| Crystal | Method | Birefringence δ | Optical index n |
|---|---|---|---|
| ilmenite-type TiZnO<sub>3</sub> | r²SCANh, of the electrons alone, at long wavelengths | 0.209 | 2.224 |